Computed values

Crystal	Symmetry	Case	Method	Result
trigonal NaPuBe2H8	P-3	-	r²SCAN	reflectance (450 nm) 11 %; reflectance (550 nm) 10 %; reflectance (633 nm) 11 %; reflectance (650 nm) 11 %
orthorhombic CsVOF3	Pbam	T/K = 300	r²SCAN+U	lattice thermal conductivity 1.1 W/(m K); isochoric heat capacity 2.01 MJ/(m³ K)
trigonal K3InC12O12F18	P-3	-	r²SCAN	electron mass (in the ab plane) 34 m_e
orthorhombic Li7(NH)3(NH2)	Pna21	-	r²SCAN	distance to the next valence band 0.00 eV